We ran r²SCAN on CdGaPS (space group R3m) and found that its volume is 22.5 A^3/atom.
When Sr2NbN3 (strontium niobium nitride) (space group C2/c, no. 15) is calculated with r²SCAN+rVV10, the crystallographic density Dx is 4.91 g cm⁻³, the signed distance to the hull of all other phases (positive above) is -189 meV per atom and the E_coh is 5.52 eV atom⁻¹.
When CaCoB4 (calcium cobalt boride) (space group Cmmm, no. 65) is calculated with LDA, the formation energy is -0.43 eV atom⁻¹.
When KRhNp2S4 (space group Cmcm) is calculated with r²SCAN, the calculated SOC-corrected band gap is 0.00 eV.